{"formula": "V3Mo", "sg": "Fm-3m", "xc": "RPA@r²SCAN", "ΔH_mix from the Im3̄m end members Mo and V [meV atom⁻¹]": -65.13}